Computed values

When BaSr2PbS4 in Imma is calculated with r2SCAN shifted to the HSE06 gap + spin-orbit coupling, the refractive index at 589 nm for light polarized along a is 2.56, the refractive index along the b axis at 589 nm is 2.58 and the refractive index for 589 nm light polarised parallel to the c-axis is 2.56.
We ran r2SCAN shifted to the HSE06 gap on Ca2AlNbO6 in C2/m and found that its refractive index along the b axis at 589 nm is 2.07, its refractive index at 589 nm in a direction 11° from the a axis is 2.08 and its refractive index at 589 nm at 24° to the c axis is 2.09.
When La2MgCrO6 in C2/m is calculated with r2SCAN+U shifted to the HSE06 gap, the refractive index (589 nm, nearly ⊥ bc plane) is 2.10, the refractive index along the b axis at 589 nm is 2.29 and the refractive index at 589 nm at 10° to the c axis is 2.32.
When LiCeBe2H8 in P-3 is calculated with r2SCAN shifted to the HSE06 gap, the ordinary-ray index of refraction at a wavelength of 589 nm is 1.88 and the refractive index for 589 nm light polarised parallel to the c-axis is 1.86.
When AlMoSbO6 in P-31c is calculated with r2SCAN shifted to the HSE06 gap, the ordinary-ray index of refraction at a wavelength of 589 nm is 2.34 and the refractive index for 589 nm light polarised parallel to the c-axis is 2.29.
We ran r2SCAN shifted to the HSE06 gap on YAgSnS3 in P2_1/m and found that its refractive index at 589 nm at 6° to the c axis is 3.26, its refractive index along the b axis at 589 nm is 3.43 and its refractive index (589 nm, nearly ⊥ bc plane) is 3.67.
When CuAl2Cr3Se8 in R3m is calculated with r2SCAN shifted to the HSE06 gap, the ordinary-ray index of refraction at a wavelength of 589 nm is 3.66 and the refractive index for 589 nm light polarised parallel to the c-axis is 4.42.
We ran r2SCAN+rVV10 shifted to the HSE06 gap on Cu2Cd3Cl8 in C2/m and found that its n(589 nm) for E ⊥ bc is 1.90, its refractive index along the b axis at 589 nm is 1.95 and its refractive index for 589 nm light polarised parallel to the c-axis is 1.95.
We ran r2SCAN+rVV10 shifted to the HSE06 gap on CsLiPbBr4 in P2_1/m and found that its refractive index along the b axis at 589 nm is 1.96, its refractive index (589 nm, nearly ⊥ bc plane) is 2.01 and its refractive index at 589 nm at 3° to the c axis is 2.06.
When KMnPuCl6 in P-31c is calculated with r2SCAN+U+rVV10 shifted to the HSE06 gap, the ordinary-ray index of refraction at a wavelength of 589 nm is 1.68 and the refractive index for 589 nm light polarised parallel to the c-axis is 1.64.
When Mn(OH)Br in P6_3mc is calculated with r2SCAN+U+rVV10 shifted to the HSE06 gap, the ordinary-ray index of refraction at a wavelength of 589 nm is 1.94 and the refractive index for 589 nm light polarised parallel to the c-axis is 1.97.
We ran r2SCAN shifted to the HSE06 gap on RbLi6TaO6 in R-3m and found that its ordinary-ray index of refraction at a wavelength of 589 nm is 1.83 and its refractive index for 589 nm light polarised parallel to the c-axis is 1.80.
When EuNi2V2O8 in R-3 is calculated with r2SCAN+U shifted to the HSE06 gap, the ordinary-ray index of refraction at a wavelength of 589 nm is 2.44 and the refractive index for 589 nm light polarised parallel to the c-axis is 2.20.
When PbIBr in Pnma is calculated with r2SCAN+rVV10 shifted to the HSE06 gap, the refractive index at 589 nm for light polarized along a is 2.70, the refractive index along the b axis at 589 nm is 2.83 and the refractive index for 589 nm light polarised parallel to the c-axis is 2.65.
When Ba(OH)Br·2H2O in P4/nmm is calculated with r2SCAN+rVV10 shifted to the HSE06 gap, the ordinary-ray index of refraction at a wavelength of 589 nm is 1.73 and the refractive index for 589 nm light polarised parallel to the c-axis is 1.70.
We ran r2SCAN+rVV10 shifted to the HSE06 gap on KNaAgP in P2_1/m and found that its refractive index at 589 nm at 37° to the c axis is 2.78, its refractive index at 589 nm in a direction 50° from the a axis is 3.31 and its refractive index along the b axis at 589 nm is 4.56.